Ta₃Mn₈Al in P3m1, no. 156; r2SCAN; net magnetic moment μ: 0.00 μB/atom
CrMnAu₂ in I4̄m2, no. 119; r2SCAN; density of states at the Fermi energy including spin-orbit interaction: 0.38 per eV per atom
Tl₃SbS₄ in P1̄, no. 2; r2SCAN+rVV10; formation enthalpy: -0.39 eV atom⁻¹
Hf₃Ir in Pm3̄n, no. 223; r2SCAN; formation enthalpy: -0.49 eV atom⁻¹